| crystal | space group | system | theory | result |
|---|---|---|---|---|
| Ti3P2S3 | P-62m | -0.5% biaxial strain in the (0001) plane | r2SCAN meta-GGA | DOS near EF (about ±0.2 eV) 0.207 states/eV per atom |
| monoclinic NaLiCrO3 | Cc | - | r2SCAN+U | theoretical Eg^dir 1.96 eV |